| Compound | Symmetry | System | Theory | Result |
|---|---|---|---|---|
| CuAgCdGeSe2Te2 | P1 | - | r2SCAN | lattice constant a 6.088 Å; lattice constant b 6.107 Å; lattice constant c 7.234 Å; density 5.830 g/cm³; mean distance to the nearest neighbour 2.512 Å; shortest distance from Ag to its first shell of neighbours 2.623 Å |
| monoclinic niobium boride Nb₃B₄ | C2/m, #12 | vanadium substitutional on Nb (7-fold site), 1 in 15 | r2SCAN | lattice constant a 4.543 Å; lattice constant b 14.04 Å; lattice constant c 3.134 Å; mean distance from the doped site to its 7 nearest neighbours 2.362 Å; change in volume per atom -1.165 % |
| orthorhombic intermetallic AgIn₅ | Cmmm, #65 | - | r2SCAN | lattice constant a 4.547 Å; lattice constant b 14.06 Å; lattice constant c 4.560 Å; density 7.771 g/cm³; mean distance to the nearest neighbour 3.196 Å |
| monoclinic bismuth tin arsenide Bi₂Sn₃As₆ | Cm, #8 | - | PBEsol | lattice constant a 7.110 Å; lattice constant b 4.110 Å; lattice constant c 18.62 Å |